First-principles data

In<sub>6</sub>BAs<sub>7</sub> in No. 160; r2SCAN+D3(BJ)-ATM; volume of the conventional unit cell (hexagonal axes) 1101 Å³; number of atoms in the cell 42
double perovskite cesium silver indium bromide; PBEsol; volume of the conventional unit cell 1301 Å³; number of atoms in the cell 40
Yb<sub>6</sub>O<sub>6</sub>Se<sub>2</sub>S in No. 162; LAK; unit-cell volume (Z = 1) 244.8 Å³
Ti<sub>2</sub>FeCo in No. 123; PBE; conventional cell volume 52.39 Å³; number of atoms in the cell 4